1. BaN2Zr in P4/nmm: r²SCAN net moment 0.00 μB per atom
2. 1T-NbTe2: BEEF-vdW lowest optical phonon at the zone centre (negative if imaginary) 103.5 cm⁻¹
3. Zr2Pd3Ga4 in Cmce: r²SCAN field gradient Vzz (Zr) 7.10 ×10²¹ V/m², field gradient's asymmetry (Zr) 1, quadrupole coupling size (Zr) 30.2 MHz, highest NQR line (Zr) 8.00 MHz
4. AuGe4Sr2Zn3 in P-4m2: r²SCAN absorption of a small sphere in water (400 to 700 nm) 15 μm²/μm³, absorption of a small sphere in water (700 to 1350 nm) 6.5 μm²/μm³
5. zinc-blende SiGe in F-43m, interstitial F next to interstitial O, an ordered alloy: HSE (remark: F_i(+1) can rearrange into a lower defect; F_i can rearrange into a lower defect) binding energy (positive if they attract) (F_i(+1) + O_i(0) → F_i–O_i(+1)) 0.71 eV
6. Ba2Mn2O5 in Pbam, at 600 kelvin: r²SCAN+U lattice thermal conductivity within one 100 nm grain (a) 2.3 W/(m K), lattice thermal conductivity within one 100 nm grain (b) 2.1 W/(m K), lattice thermal conductivity within one 100 nm grain (c) 3.2 W/(m K)
7. Sc6InS3 in P21/m: r²SCAN calculated band gap 0.00 eV
8. C10H9ClN4S in P-1: r²SCAN+rVV10 mean electron mass 6.80 electron masses